Computed values

| Crystal | Symmetry | Case | Method | Result |
|---|---|---|---|---|
| AlCrTaO6(100) surface | P4_2nm | outermost layer 3 O, subsurface AlCrTa | r²SCAN | tensile surface stress averaged over directions -1.0 N/m |
| alpha-Bi2O2(SeO3) | Aem2 | electron transport | r²SCAN + SOC | highest power factor over relaxation time (300 K) 5.8 ×10¹⁰ W/(m K² s); highest power factor over relaxation time (600 K) 11 ×10¹⁰ W/(m K² s); highest power factor over relaxation time (900 K) 15 ×10¹⁰ W/(m K² s) |